DFT results

Q: What does HSE06 give for NbRh [Cmmm, orthorhombic]?
A: The near-Fermi-level density of states (DOS, window half-width ≈ 0.2 eV) is 0.647 states/eV per atom and the average electron speed at the Fermi level is 5.342 10⁵ m/s.

Q: What does PBEsol give for Mn4CoAl5 [P4/mmm] (-0.5% biaxial strain in the (001) plane)?
A: The near-Fermi-level density of states (DOS, window half-width ≈ 0.2 eV) is 0.467 states/eV per atom, the near-E$_{F}$ spin polarization is -27.95 %, the maximum local spin moment is 2.238 μB, the energy relative to the unstrained structure is 0.376 meV/atom and the direction-averaged in-plane stress σ$_{ip}$ (positive for tension) is -0.980 GPa.

Task: estimate the optPBE-vdW result for W$_{2}$TiC$_{2}$Si [Amm2, orthorhombic].
Answer: near-Fermi-level density of states (DOS, window half-width ≈ 0.2 eV) 0.699 states/eV per atom

Q: What does SG4 give for BaCaIr$_{2}$Ge$_{6}$ [Amm2, orthorhombic] (at 6 gigapascals)?
A: The near-Fermi-level density of states (DOS, window half-width ≈ 0.2 eV) is 0.352 states/eV per atom.

Q: What does r2SCAN give for SnGe2Si2 [Imm2] (+3% uniaxial strain along [100])?
A: The near-Fermi-level density of states (DOS, window half-width ≈ 0.2 eV) is 0.022 states/eV per atom, the energy relative to the unstrained structure is 8.051 meV/atom and the σ$_{uniaxial}$ (tensile > 0) is 3.541 GPa.

Q: What does HSE06 give for triuranium silicide [I4/mcm, tetragonal] (biaxially strained by +2.4% in the (100) plane) (remark: doubtful: the average over energy may be far from the value at the Fermi level itself, and can even change the other way)?
A: The near-Fermi-level density of states (DOS, window half-width ≈ 0.2 eV) is 1.022 states/eV per atom.

Q: What does PBEsol give for Co$_{2}$AuCu$_{3}$Sn$_{6}$ (11-20) [P312, trigonal] (3.5-Å-thick slab)?
A: The near-Fermi-level density of states (DOS, window half-width ≈ 0.2 eV) is 0.806 states/eV per atom.

Q: What does MS2 give for InGa$_{2}$Se$_{4}$ [P-42m, tetragonal]?
A: The near-Fermi-level density of states (DOS, window half-width ≈ 0.2 eV) is 0.320 states/eV per atom.

Task: estimate the LDA result for an isolated sheet of NbSn$_{2}$PtS$_{8}$ [P2/m, monoclinic] (1-layer slab) (remark: doubtful).
Answer: near-Fermi-level density of states (DOS, window half-width ≈ 0.2 eV) 0.318 states/eV per atom

Task: estimate the LDA result for CuFe2Se4 [C2/m] (remark: doubtful: the result may owe much to the strain of another method's geometry).
Answer: near-Fermi-level density of states (DOS, window half-width ≈ 0.2 eV) 1.038 states/eV per atom, near-E$_{F}$ spin polarization -39.34 % and maximum local spin moment 1.627 μB

Q: What does LAK give for simple cubic barium bismuth oxide (at 16 gigapascals)?
A: The near-Fermi-level density of states (DOS, window half-width ≈ 0.2 eV) is 0.135 states/eV per atom.

Task: estimate the PBEsol+D3(BJ) result for InGa3PSb3 [P3m1].
Answer: near-Fermi-level density of states (DOS, window half-width ≈ 0.2 eV) 0.079 states/eV per atom

Q: What does r2SCAN give for AuSnSb$_{2}$ (100) [Cmmm, orthorhombic] (8.8-Å-thick slab) (remark: doubtful)?
A: The near-Fermi-level density of states (DOS, window half-width ≈ 0.2 eV) is 0.733 states/eV per atom.

Q: What does optB86b-vdW give for HfPtZn$_{2}$ [Fm-3m, cubic]?
A: The near-Fermi-level density of states (DOS, window half-width ≈ 0.2 eV) is 0.375 states/eV per atom and the average electron speed at the Fermi level is 4.266 10⁵ m/s.

Task: estimate the HSE06 result for a (10-10) film of GdPdAl (about 12 Å thick, with Sc for the outermost Gd).
Answer: near-Fermi-level density of states (DOS, window half-width ≈ 0.2 eV) 0.507 states/eV per atom, near-E$_{F}$ spin polarization 14.40 % and maximum local spin moment 7.144 μB

Task: estimate the r2SCAN result for beta-zirconium.
Answer: near-Fermi-level density of states (DOS, window half-width ≈ 0.2 eV) 1.790 states/eV per atom and average electron speed at the Fermi level 4.163 10⁵ m/s

Q: What does TM give for NbW$_{2}$Al$_{6}$ [C222, orthorhombic] (at 6 gigapascals)?
A: The near-Fermi-level density of states (DOS, window half-width ≈ 0.2 eV) is 0.744 states/eV per atom.

Q: What does r²SCAN+D3(BJ) give for an isolated sheet of Ta$_{2}$W$_{3}$S$_{10}$ [Cm, monoclinic] (layer count 2)?
A: The near-Fermi-level density of states (DOS, window half-width ≈ 0.2 eV) is 0.302 states/eV per atom.

Task: estimate the HISS result for Y2RuAgC [P4/mmm].
Answer: near-Fermi-level density of states (DOS, window half-width ≈ 0.2 eV) 0.366 states/eV per atom

Q: What does r2SCAN give for Ca$_{2}$PdSn [P4/mmm, tetragonal] (remark: doubtful)?
A: The near-Fermi-level density of states (DOS, window half-width ≈ 0.2 eV) is 0.322 states/eV per atom and the average electron speed at the Fermi level is 8.147 10⁵ m/s.

Q: What does rSCAN give for Zr6PtSi2 [P-62m]?
A: The near-Fermi-level density of states (DOS, window half-width ≈ 0.2 eV) is 0.952 states/eV per atom.

Task: estimate the r²SCAN-L result for LaRh$_{2}$B$_{2}$P [I4/mmm, tetragonal].
Answer: near-Fermi-level density of states (DOS, window half-width ≈ 0.2 eV) 0.094 states/eV per atom

Task: estimate the r²SCAN+SOC result for IrPtAl$_{2}$ [Cmmm, orthorhombic].
Answer: near-Fermi-level density of states (DOS, window half-width ≈ 0.2 eV) 0.225 states/eV per atom and average electron speed at the Fermi level 9.197 10⁵ m/s

Q: What does optB86b-vdW give for NiAgPd$_{2}$In$_{2}$ [P3m1, trigonal] ((11-20)-plane biaxial strain: +2%, cell clamped out of plane)?
A: The near-Fermi-level density of states (DOS, window half-width ≈ 0.2 eV) is 0.462 states/eV per atom.